DFT results

With PET-OMat-S (machine-learned potential), we obtain for the Sr-Mg-La compound SrMg3La2 (space group P4/mmm) a cell volume (6 atoms) of 197.4 Å³.
With PET-OMat-S (machine-learned potential), we obtain for Y2LuScS6 (space group C2/m) a cell volume of 432.2 Å³ and a number of atoms in the cell of 20.
With RPBE, we obtain for Li3In2 (space group R-3m) a unit cell volume (hexagonal axes) of 298.5 Å³, a number of atoms in the cell of 15 and a volume per atom of 19.90 Å³.
With r2SCAN+SOC, we obtain for potassium tungsten sulfide (K3WS4) (space group I-43m) a cell volume of 455.8 Å³ and a number of atoms in the cell of 16.
With HSE06 hybrid DFT, we obtain for Zn2CdHgS3Se (space group Amm2) a volume of the unit cell of 375.8 Å³ and a number of formula units Z of 2.
Calculations on tantalum germanide (Ta8Ge) (space group I4/mmm) with HSE06 hybrid DFT yield a volume of the unit cell of 319.4 Å³ and a number of formula units Z of 2.
With sX-LDA, we obtain for the Ti-Ta compound TiTa3 (space group Fm-3m) a conventional cell volume of 270.5 Å³, a number of formula units Z of 4 and a volume per atom of 16.91 Å³.
With vdW-DF3-opt2, we obtain for Y2NI2F (space group Pccm) a unit-cell volume (Z = 2) of 287.2 Å³.
Calculations on EuMnSbF (space group Pmmn) with r2SCAN meta-GGA yield a volume of the unit cell (Z = 2) of 170.9 Å³.
Calculations on B20 RuGe (space group P213) with SevenNet-0 (machine-learned potential) yield a cell volume V of 117.6 Å³, a number of atoms in the cell of 8 and a volume per atom of 14.69 Å³.
Calculations on In6PtGe2O9 (space group Fm-3m) with SevenNet-l3i5 (machine-learned potential) yield a volume of the unit cell of 1073 Å³ and a number of atoms in the cell of 72.
Calculations on Sn2SiGe5 (space group Cm) with DFT-LDA yield a unit cell volume (16 atoms) of 386.8 Å³.